First-principles data

Nb3N2 [P63/mmc]; r2SCAN+rVV10; volume of the unit cell 123.4 Å³; number of atoms in the cell 10
B₁₀N₈AsP [C222, orthorhombic]; HSE06; unit cell volume (40 atoms) 278.4 Å³
Ti₂TaIr [P4/mmm, tetragonal]; r2SCAN; cell volume 64.27 Å³; number of atoms in the cell 4
Mn₂NiCu [R3m, rhombohedral]; MACE-MPA-0 (machine-learned potential); unit cell volume (hexagonal axes) 136.9 Å³; number of formula units Z 3